First-principles data

Formula  Symmetry  Theory  Volume of the conventional unit cell [Å³]  Number of atoms in the cell
NaCdInI2Br2  Pnma  r2SCAN  1116  28
monoclinic MnSbS2  P2/c  r2SCAN  167.8  8